When Sr8MgMn6O20 [P1] is calculated with r2SCAN+U, the mean Bader basin volume (Sr) is 16.4 Å³, the mean Bader basin volume (Mg) is 5.1 Å³, the mean Bader basin volume (Mn) is 7.2 Å³ and the mean Bader basin volume (O) is 13.8 Å³.

When cubic Co2 Ga1 Sc1 [No. 225] is calculated with DFT (r2SCAN), the mean Bader basin volume (Sc) is 9.6 Å³, the mean Bader basin volume (Co) is 14.6 Å³ and the mean Bader basin volume (Ga) is 14.4 Å³.

We ran DFT (r2SCAN) on tetragonal Cu1 Ni2 Ti2 [No. 127] and found that its mean Bader basin volume (Ti) is 9.8 Å³, its mean Bader basin volume (Ni) is 15.5 Å³ and its mean Bader basin volume (Cu) is 15.6 Å³.

We ran DFT (r2SCAN) on monoclinic Pt3 Sb2 Sr1 [No. 12] and found that its mean Bader basin volume (Sr) is 18.4 Å³, its mean Bader basin volume (Pt) is 23.0 Å³ and its mean Bader basin volume (Sb) is 21.2 Å³.

We ran DFT (r2SCAN) on rhombohedral As2 La1 Zr1 [No. 166] and found that its mean Bader basin volume (La) is 22.2 Å³, its mean Bader basin volume (Zr) is 15.2 Å³ and its mean Bader basin volume (As) is 30.0 Å³.

We ran r2SCAN+rVV10 on triclinic C20H16F8I4O4 [No. 2] and found that its mean Bader basin volume (C) is 8.1 Å³, its mean Bader basin volume (H) is 6.7 Å³, its mean Bader basin volume (O) is 12.7 Å³, its mean Bader basin volume (I) is 44.1 Å³ and its mean Bader basin volume (F) is 15.5 Å³.

When monoclinic F6 Ge1 Te2 Zn3 [No. 5] is calculated with DFT (r2SCAN), the mean Bader basin volume (Zn) is 14.5 Å³, the mean Bader basin volume (Ge) is 5.5 Å³, the mean Bader basin volume (Te) is 37.1 Å³ and the mean Bader basin volume (F) is 13.5 Å³.

When orthorhombic Pt2 Si1 Y1 [No. 62] is calculated with DFT (r2SCAN), the mean Bader basin volume (Y) is 13.9 Å³, the mean Bader basin volume (Pt) is 22.0 Å³ and the mean Bader basin volume (Si) is 11.9 Å³.

When hexagonal Ba1 Fe3 Ge2 [No. 194] is calculated with DFT (r2SCAN), the mean Bader basin volume (Ba) is 28.3 Å³, the mean Bader basin volume (Fe) is 13.5 Å³ and the mean Bader basin volume (Ge) is 22.6 Å³.

When monoclinic Cl5 Hg1 K1 Mg1 [No. 15] is calculated with r2SCAN+rVV10, the mean Bader basin volume (K) is 21.8 Å³, the mean Bader basin volume (Mg) is 5.6 Å³, the mean Bader basin volume (Hg) is 24.6 Å³ and the mean Bader basin volume (Cl) is 32.0 Å³.

When monoclinic C6H14N4 [No. 15] is calculated with r2SCAN+rVV10, the mean Bader basin volume (C) is 8.6 Å³, the mean Bader basin volume (H) is 6.5 Å³ and the mean Bader basin volume (N) is 13.2 Å³.

When rhombohedral zirconium tungstomolybdate (ZrWMoO8) [No. 146] is calculated with DFT (r2SCAN), the mean Bader basin volume (Zr) is 10.2 Å³, the mean Bader basin volume (W) is 10.6 Å³, the mean Bader basin volume (Mo) is 10.2 Å³ and the mean Bader basin volume (O) is 16.6 Å³.

When monoclinic Ir2 Mo4 Rh3 [No. 12] is calculated with DFT (r2SCAN), the mean Bader basin volume (Mo) is 13.0 Å³, the mean Bader basin volume (Rh) is 14.9 Å³ and the mean Bader basin volume (Ir) is 17.1 Å³.

When orthorhombic Co1 N1 Ti3 [No. 63] is calculated with DFT (r2SCAN), the mean Bader basin volume (Ti) is 10.5 Å³, the mean Bader basin volume (Co) is 20.3 Å³ and the mean Bader basin volume (N) is 11.3 Å³.

When triclinic Ca1 Mn1 O8 P2 Sr1 [No. 2] is calculated with r2SCAN+U, the mean Bader basin volume (Sr) is 17.4 Å³, the mean Bader basin volume (Ca) is 11.8 Å³, the mean Bader basin volume (Mn) is 10.5 Å³, the mean Bader basin volume (P) is 2.8 Å³ and the mean Bader basin volume (O) is 15.3 Å³.

When triclinic C18H24Au2Cl2N8P2 [No. 2] is calculated with r2SCAN+rVV10, the mean Bader basin volume (Au) is 30.2 Å³, the mean Bader basin volume (C) is 10.3 Å³, the mean Bader basin volume (P) is 8.9 Å³, the mean Bader basin volume (N) is 14.3 Å³, the mean Bader basin volume (H) is 6.1 Å³ and the mean Bader basin volume (Cl) is 31.9 Å³.

We ran r2SCAN+U on Na3Ca2UO6 [C2/m] and found that its mean Bader basin volume (Na) is 8.6 Å³, its mean Bader basin volume (Ca) is 11.7 Å³, its mean Bader basin volume (U) is 15.5 Å³ and its mean Bader basin volume (O) is 16.9 Å³.

We ran r2SCAN+rVV10 on rhombohedral Fr1 I5 Rb4 [No. 166] and found that its mean Bader basin volume (Fr) is 47.1 Å³, its mean Bader basin volume (Rb) is 31.0 Å³ and its mean Bader basin volume (I) is 64.4 Å³.

When hexagonal C6 N6 O3 [No. 176] is calculated with r2SCAN+rVV10, the mean Bader basin volume (C) is 8.0 Å³, the mean Bader basin volume (O) is 17.2 Å³ and the mean Bader basin volume (N) is 13.8 Å³.

When hexagonal Ir1 Li1 [No. 187] is calculated with DFT (r2SCAN), the mean Bader basin volume (Li) is 3.2 Å³ and the mean Bader basin volume (Ir) is 23.3 Å³.

When tetragonal Ga2 Ni2 Y1 [No. 129] is calculated with DFT (r2SCAN), the mean Bader basin volume (Y) is 15.2 Å³, the mean Bader basin volume (Ni) is 16.1 Å³ and the mean Bader basin volume (Ga) is 16.3 Å³.

When orthorhombic Au2 Si1 Y1 [No. 63] is calculated with DFT (r2SCAN), the mean Bader basin volume (Y) is 14.8 Å³, the mean Bader basin volume (Au) is 23.0 Å³ and the mean Bader basin volume (Si) is 15.3 Å³.

We ran DFT (r2SCAN) on rhombohedral Ce3 Li5 S8 [No. 166] and found that its mean Bader basin volume (Li) is 4.0 Å³, its mean Bader basin volume (Ce) is 18.5 Å³ and its mean Bader basin volume (S) is 32.2 Å³.

We ran DFT (r2SCAN) on pyrite-type tin(IV) oxide and found that its mean Bader basin volume (Sn) is 9.9 Å³ and its mean Bader basin volume (O) is 11.7 Å³.